Simulation summary

Ru3Al5 (#35) / WC / N(E) within ~0.2 eV of EF: 0.307 states/eV per atom
Zr2Rh2BiSb (#6) / r2SCAN shifted to the HSE06 gap / computed E_onset − Eg: 0.63 eV / E_onset (direct absorption, α = 10/μm): 2.18 eV / coefficient of direct absorption for 589 nm light: 2.6 per μm / ideal solar conversion efficiency of a 0.5 micron thick PV cell without phonon-assisted absorption: 15.3 %
pyrite-type GeN2 / GW (G0W0 from r2SCAN) / computed widest DOS gap near the Fermi level EF: 4.004 eV / computed energy gap between occupied and unoccupied states: 4.004 eV
LaMg2Zn (#63) / r2SCAN meta-GGA / interband imaginary permittivity ε″ at 0.5 eV: 46 / interband imaginary permittivity ε″ at 0.75 eV: 44 / interband imaginary permittivity ε″ at 1 eV: 44 / interband imaginary permittivity ε″ at 1.25 eV: 43 / interband imaginary permittivity ε″ at 1.5 eV: 40 / interband imaginary permittivity ε″ at 2 eV: 24
Y2Ru2O7 (Fd-3m) / r2SCAN meta-GGA / TCW: -450 K; vs experiment: Curie-Weiss temperature -1100 K (pyrochlore)
La2RuGa (#11) / r2SCAN meta-GGA / density of states at the Fermi level: 0.78 per eV per atom
Ag2Cu4Pd3Sn3 (#156), constrained to the Ag2Cu4Ni3Sn3 lattice / r2SCAN meta-GGA / N(E) within ~0.4 eV of EF: 0.273 states/eV per atom
silica(1 0 0) (#14), top layer O, then Si, from the bulk band edges / r2SCAN meta-GGA / surface ionization potential: 9.77 eV; vs experiment: SiO2 (amorphous): surface ionisation energy 9.4 eV